## PtPdF8 [#44]
BLYP results
conventional cell volume: 268.0 Å³
number of formula units Z: 2

## Cs3FrBr4 [#65]
PET-MAD-S 1.6 (machine-learned potential) results
conventional cell volume (Z = 2): 798.9 Å³